Calculated properties

## C24H26Cl14N4Si (C2/m)
r²SCAN+rVV10 shifted to the HSE06 gap results
refractive index in the long-wavelength limit: 1.71
ε_inf: 2.93
refractive index at 589 nm: 1.74
static electronic birefringence: 0.119
birefringence at 589 nm: 0.129
Abbe number: 31

## Ba5Ga4Se10 (Fmm2)
r²SCAN+rVV10 results
stiffness coefficient c11: 69.9 GPa
stiffness coefficient c12: 28.9 GPa
stiffness coefficient c13: 20.2 GPa
stiffness coefficient c22: 76.4 GPa
stiffness coefficient c23: 25.7 GPa
stiffness coefficient c33: 51.9 GPa

## a-FeNbTiB (atomic ratio Fe:Nb:Ti:B = 67:7:7:19)
r2SCAN results
remark: a learned potential made the glass
material density: 7.24 g/cm³

## CaAg2GeS4 (I222)
r2SCAN results
lowest Γ-point phonon frequency excluding acoustic modes (imaginary reported as negative): 51.85 cm⁻¹

## BaMo4O8(PO4)2 (I-42m), vacant O site, site multiplicity 8, Wyckoff letter i, coordinates 0.13, 0.13, 0.59
r²SCAN with HSE06 band edges results
PL band width W(300 K) for electron capture by the +1 state: 0.64 eV

## Sc3Al5O12 (Ia-3d), evaluated at temperature T = 300 K
r2SCAN results
cubic anharmonicity of the forces at classical thermal amplitudes as a percentage of the harmonic term: 13
% of heat-carrying phonon scattering from 4ph processes: 4
coherences' conductivity κC as a percentage of total lattice thermal conductivity: 32

## GeAsP (P2_1), evaluated at temperature T = 300 K
r²SCAN+rVV10 results
Λ_median of heat-carrying phonons: 200 nm
median group velocity vg of the heat carriers: 2.6 km s⁻¹
median τ of heat-carrying phonons: 63 ps

## MgPd3 (P6_3/mmc)
vdW-DF2 results
calculated band-gap energy: 0.00 eV

## spinel ZnGa2O4 (Fd-3m), O 1s core level
HSE06 results
VBM-referenced binding energy (BE): 526.82 eV

## PdIn6Ga2O8 (Fm-3m)
r2SCAN results
remark: without LO-TO splitting
top zone-centre optical mode: 629 cm⁻¹

## Hg2TlBr (Cmcm)
HSE06 results
calculated band-gap energy: 0.00 eV

## BaCaMgBi2 (Cmc2_1), evaluated at temperature T = 600 K
r²SCAN+rVV10 results
Λ_median of heat-carrying phonons: 14 nm
median group velocity vg of the heat carriers: 1.6 km s⁻¹
median τ of heat-carrying phonons: 8.6 ps

## Im-3m Ta(100) on P4/nmm ThOTe(001)
r²SCAN+rVV10 results
remark: this method failed a lab check: work of separation
W_sep: 1.33 J m⁻²

## Sr3Ga4O9 (P-1), p-type transport
HSE06 with spin–orbit coupling results
remark: The holes are so heavy that they may hop rather than move in bands, which the calculation assumes
peak thermoelectric power factor per relaxation time at room temperature: 2.7 ×10¹⁰ W/(m K² s)

## Li3CaY12O12N4 (Im-3m)
r2SCAN results
width of the transparency window above the lowest plasmon: 1.73 eV
width of the hyperbolic energy window: 0.00 eV
C*ab: 93
L* value: 79
CIELAB a*: -5
CIELAB yellow-blue coordinate b*: 93

## C5H4Br13Cu5N (P-1)
r²SCAN+rVV10 results
net magnetic moment μ: 0.04 μ_B/atom

## Li2Hg2TeSe (C2/m)
r2SCAN results
average first-shell bond length around the Li site: 2.852 Å

## NaYRuH6 (F-43m)
r2SCAN results
bandgap pressure coefficient αP: 19.8 meV/GPa
calculated bandgap volume deformation potential αV: -1.41 eV
calculated volume deformation potential of the minimum direct band gap: -1.51 eV
incompressibility K: 71.3 GPa

## Mg5SeS4 (I4/mmm), Li on the Mg site, Wyckoff position 2a (0, 0, 0)
DD-RSH-CAM results
remark: further charges may be stable
(+/−) level relative to the valence band maximum: 0.51 eV
(+/−) level's depth below the conduction band minimum: 3.60 eV

## CeMgSn (Pnma)
r2SCAN results
D_calc: 5.67 g/cm³
energy relative to competing phases: -46 meV atom⁻¹

## layered perovskite Sr2RuO4 (I4/mmm)
PBEsol results
net magnetic moment μ: 0.00 μ_B/atom

## Ag3SbO4 (P4_122)
r2SCAN results
remark: has imaginary modes
ε_inf: 6.06
refr. index: 2.46
birefringence magnitude: 0.002
normal-incidence reflectivity from ε∞: 0.178
electronic part of the polarisability (αel): 16.7 Å³ per formula unit
highest polar longitudinal optical phonon frequency: 633 cm⁻¹

## KCo2Se3 (P2_1/m)
r2SCAN results
formation enthalpy: -0.58 eV/atom

## Ir5Co (P-62m), (10-10) surface, 8.1 Å film
PBEsol+DMFT results
remark: not the ground state
largest paramagnetic-state d-shell local moment at long times: 0.507 Bohr magnetons
largest instantaneous d-electron local moment: 1.574 Bohr magnetons
quasiparticle mass enhancement: 1.191

## amorphous In51Zn49 oxide
r²SCAN+rVV10 results
remark: a learned potential made the glass; this method failed its lab check; its conductivities tend to be low
vibrational thermal conductivity at 100 K in the Allen–Feldman model: 0.451 W m⁻¹ K⁻¹
vibrational thermal conductivity at 150 K in the Allen–Feldman model: 0.578 W m⁻¹ K⁻¹
vibrational thermal conductivity at 200 K in the Allen–Feldman model: 0.664 W m⁻¹ K⁻¹
vibrational thermal conductivity at 250 K in the Allen–Feldman model: 0.722 W m⁻¹ K⁻¹
vibrational thermal conductivity at 400 K in the Allen–Feldman model: 0.808 W m⁻¹ K⁻¹
vibrational thermal conductivity at 500 K in the Allen–Feldman model: 0.832 W m⁻¹ K⁻¹

## α-AgSbS2 (C2/c)
r²SCAN with spin–orbit coupling results
S_undoped(900 K) with DOS scattering: -774 μV/K

## Y2ScN3 (P-3m1), interstitial H
HSE06 results
(+/0) level relative to the valence band maximum: 0.99 eV
(+/0) level's depth below the conduction band minimum: 0.00 eV

## Ba3Mg7Ag4 (C2/m)
r2SCAN results
partial DOS of Ba 5d states at EF per eV and Ba atom: 1.21
partial DOS of Ag 4d states at EF per eV and Ag atom: 0.029

## TlInAl2Cl8 (R-3)
r²SCAN+rVV10 shifted to the HSE06 gap results
real part of the refractive index at 589 nm with the electric field perpendicular to c: 1.83
refractive index at 589 nm for light polarized along c: 1.85

## CaZnGeO4 (Cmcm)
r2SCAN results
electron DOS effective mass: 0.36 m₀
effective density of states at the conduction band edge at room temperature: 5.3e+18 per cm³
energy separation between the two lowest conduction bands: 3.07 eV
hole mass: 2.9 m₀
m*_DOS,h: 6.8 m₀
effective density of states at the valence band edge at room temperature: 4.4e+20 per cm³

## TaInO2 (R-3m)
MACE-MPA-0 (machine-learned potential) results
compression modulus: 140 GPa

## Ag2HgCl3I (P1)
LDA results
calculated band-gap energy: 1.13 eV